Within DFT (r2SCAN), Rb4PdC16Cl6 in #8 is found to have an energy of formation of -0.7 eV per atom.